F6 Ga1 In1 Mn1 [#149], biaxially strained by +3% in the (0001) plane, cell otherwise fixed
functional: PBEsol0
lowest optical-branch frequency at the BZ center (negative for an imaginary mode): 34.35 1/cm

Cd1 N2 Si1 [#122], (001)-plane biaxial strain: +1.2%
functional: r2SCAN
lowest optical-branch frequency at the BZ center (negative for an imaginary mode): 123.4 1/cm
mean high-frequency relative permittivity: 5.397
direction-averaged n(0): 2.323
refractive index difference ne − no: -0.065